DFT results

crystal	symmetry	functional	remark	net magnetic moment [μB per formula unit]
Lu5Si3C	P63/mcm	DFT-r2SCAN	-	0.00
Ca4Bi2O	I4/mmm	DFT-r2SCAN	-	0.00
LaNdAl2O2Se4	Cm	DFT-PBEsol	another spin order may be lower	3.03
WZn<sub>15</sub>Sn<sub>16</sub>As<sub>24</sub>N<sub>8</sub>	P1, #1	DFT-r2SCAN	-	0.00
beryllium arsenide	Ia-3, #206	DFT-r2SCAN	-	0.00
Mg<sub>2</sub>ZnO<sub>3</sub>	P-3m1, #164	r2SCAN+rVV10	-	0.00
Mg<sub>2</sub>TaCu<sub>3</sub>As<sub>4</sub>	P-42m, #111	HSEsol	-	0.00
Li<sub>3</sub>Ni<sub>4</sub>MnO<sub>8</sub>	C2/m, #12	DFT-r2SCAN	the magnetic order is undecided	0.00